DFT results

r²SCAN with HSE06 band edges run on beta-strontium orthosilicate, N_O, Wyckoff position 4e at (0.29, 0.0, 0.57) finished: trap depth Ec − Et (3+/2+) = 5.88 eV, trap level Et − Ev (2+/+) = 1.10 eV, trap depth Ec − Et (2+/+) = 5.24 eV, trap level Et − Ev (+/0) = 1.93 eV, donor ionization energy (+/0) = 4.41 eV